Calculated properties

We ran HSE on the (100) facet of Sr2In3Bi2 (#12) (11.2 Å film) (remark: doubtful: it includes the strain energy of another functional's geometry) and found that its surface energy is 0.37 J/m².
When the (100) surface of La4GaTe3 (Pm-3m) is calculated with RPBE (remark: on the La2GaTe side of (100), next to Ga and La), the barrier to splitting gaseous N2 in RPBE is 0.70 eV and the energy of N2's fragments side by side in RPBE is -1.84 eV.